According to hybrid DFT (HSE06), H$_\text{i}$ in AlMgO glass (atomic ratio Al:Mg:O = 28.6:14.3:57.1) (mean over sites, Fermi level at the valence band's top, against H2 molecules) (remark: this method failed its lab check; a learned potential made the glass) has a formation energy of the defect with charge +1 of -3.25 eV, a formation energy of the defect with charge 0 of 1.88 eV and a formation energy of the defect with charge -1 of 4.36 eV.
According to hybrid DFT (HSE06), H$_\text{i}$ in GeO glass (atomic ratio Ge:O = 33.3:66.7) (mean over sites, Fermi level at the valence band's top, against H2 molecules) (remark: this method failed its lab check; a learned potential made the glass) has a formation energy of the defect with charge +1 of -3.60 eV, a formation energy of the defect with charge 0 of 0.68 eV and a formation energy of the defect with charge -1 of 4.62 eV.
According to DFT (r2SCAN), Cd$_\text{Al}$ in AlO glass (atomic ratio Al:O = 40:60) (mean over sites, Fermi level at the valence band's top, against hcp Cd and fcc Al) (remark: the same calculation in HSE06 failed its lab check; a learned potential made the glass) has a formation energy of the defect with charge 0 of 7.24 eV and a formation energy of the defect with charge -1 of 7.72 eV.
According to RPA+ on r2SCAN's orbitals, a neutral O vacancy in SnO2 (rutile, charge 0) (remark: this method missed its lab check) has a formation energy with the chemical potential set to half the energy of a free O$_{2}$ molecule of 4.73 eV.
At the DFT (r2SCAN) level, Ce on Hf's site in amorphous La2Hf2O7 (mean over sites, Fermi level at the valence band's top, against fcc Ce and hcp Hf) (remark: the same calculation in HSE06 failed its lab check; a learned potential made the glass) shows a formation energy of the defect with charge +1 of 1.01 eV, a formation energy of the defect with charge 0 of 1.20 eV and a formation energy of the defect with charge -1 of 4.00 eV.
According to hybrid DFT (HSE06), neutral V$_\text{F}$ in barium fluoride (fluorite-type, neutral charge state, unpaired electrons: 1) (remark: not checked against measurements) has a formation energy with the chemical potential set to half the energy of a free F$_{2}$ molecule of 6.60 eV.
At the DFT (r2SCAN) level, As$_\text{Si}$ in SiNO glass (atomic ratio Si:N:O = 40:40:20) (mean over sites, Fermi level at the valence band's top, against black As and Si) (remark: the same calculation in HSE06 failed its lab check in oxides; a learned potential made the glass) shows a formation energy of the defect with charge +1 of 4.30 eV, a formation energy of the defect with charge 0 of 5.12 eV and a formation energy of the defect with charge -1 of 5.97 eV.
At the DFT (r2SCAN) level, Cu$_\text{i}$ in GaO glass (atomic ratio Ga:O = 40:60) (mean over sites, Fermi level at the valence band's top, against fcc Cu) (remark: the same calculation in HSE06 failed its lab check; a learned potential made the glass; only 1 of 6 sites gave a value) shows a formation energy of the defect with charge 0 of 3.63 eV.
According to hybrid DFT (HSE06), N$_\text{i}$ in SiO glass (atomic ratio Si:O = 33.3:66.7) (mean over sites, Fermi level at the valence band's top, against N2 molecules) (remark: this method failed its lab check; a learned potential made the glass; HSE06 spreads holes too much in silica) has a formation energy of the defect with charge +1 of 1.91 eV, a formation energy of the defect with charge 0 of 4.13 eV, a formation energy of the defect with charge -1 of 8.92 eV and a formation energy of the defect with charge -2 of 14.87 eV.
At the DFT (r2SCAN) level, Mg$_\text{Zn}$ in ZnSnO glass (atomic ratio Zn:Sn:O = 20:20:60) (mean over sites, Fermi level at the valence band's top, against hcp Mg and hcp Zn) (remark: the same calculation in HSE06 failed its lab check; a learned potential made the glass) shows a formation energy of the defect with charge +1 of -2.56 eV and a formation energy of the defect with charge 0 of -2.61 eV.
According to DFT (r2SCAN), Sb$_\text{Si}$ in NaSiO glass (atomic ratio Na:Si:O = 22.2:22.2:55.6) (mean over sites, Fermi level at the valence band's top, against rhombohedral Sb and Si) (remark: the same calculation in HSE06 failed its lab check; a learned potential made the glass) has a formation energy of the defect with charge +1 of 4.71 eV, a formation energy of the defect with charge 0 of 6.27 eV and a formation energy of the defect with charge -1 of 7.71 eV.
At the DFT (r2SCAN) level, interstitial O in amorphous Y2O3 (mean over sites, Fermi level at the valence band's top, against O2 molecules) (remark: the same calculation in HSE06 failed its lab check; a learned potential made the glass) shows a formation energy of the defect with charge +1 of -0.29 eV, a formation energy of the defect with charge 0 of -0.04 eV, a formation energy of the defect with charge -1 of 0.99 eV and a formation energy of the defect with charge -2 of 1.56 eV.
According to DFT (r2SCAN), Yb$_\text{La}$ in LaSiO glass (atomic ratio La:Si:O = 18.2:18.2:63.6) (mean over sites, Fermi level at the valence band's top, against fcc Yb and double hcp La) (remark: the same calculation in HSE06 failed its lab check; a learned potential made the glass) has a formation energy of the defect with charge +1 of 1.03 eV, a formation energy of the defect with charge 0 of 1.14 eV and a formation energy of the defect with charge -1 of 4.19 eV.
According to hybrid DFT (HSE06), V$_\text{N}$ in AlN glass (atomic ratio Al:N = 50:50) (mean over sites, Fermi level at the valence band's top, against N2 molecules) (remark: this method failed its lab check in oxides; a learned potential made the glass; the carrier often lies away from the defect) has a formation energy of the defect with charge -1 of 6.77 eV.
At the DFT (r2SCAN) level, interstitial H in amorphous HfAl2O5 (mean over sites, Fermi level at the valence band's top, against H2 molecules) (remark: the same calculation in HSE06 failed its lab check; a learned potential made the glass) shows a formation energy of the defect with charge +1 of -2.27 eV, a formation energy of the defect with charge 0 of 2.04 eV and a formation energy of the defect with charge -1 of 3.86 eV.
At the RPA+ on HSE06's orbitals level, neutral V$_\text{Cl}$ in rubidium chloride (rock-salt, neutral charge state, unpaired electrons: 1) (remark: this method missed its lab check) shows a formation energy with the chemical potential set to half the energy of a free Cl$_{2}$ molecule of 4.89 eV.